TiMnPb (P63/mmc) | DFT-PBEsol (remark: doubtful) | net moment: 0.7 μB/atom
cubic NbCo4Ni (F-43m, #216) | DFT-r2SCAN | net moment: 1.0 μB/atom
orthorhombic MgNi2O3 (Immm, #71) | DFT-r2SCAN | net moment: 0.0 μB/atom
trigonal Zr6C2N (P-31m, #162) | DFT-r2SCAN | net moment: 0.2 μB/atom
trigonal TbAl2Ge2 (P-3m1, #164) | HISS | net moment: 1.1 μB/atom
monoclinic CrTiO4 (C2/m, #12) | r2SCAN+U | net moment: 0.3 μB/atom
trigonal TiNbC (P3m1, #156) | DFT-r2SCAN | net moment: 0.2 μB/atom
Na3Sr2US6 (C2/m) | r2SCAN+rVV10 | net moment: 0.0 μB/atom
2H-WSeS | r2SCAN+rVV10 | net moment: 0.0 μB/atom
Cu3AlO6 (Ia-3) | DFT-r2SCAN | net moment: 0.0 μB/atom
cubic MnRh7 (Fm-3m, #225) | DFT-r2SCAN | net moment: 0.0 μB/atom
Ag2HfTeO6 (P-31c) | DFT-r2SCAN | net moment: 0.0 μB/atom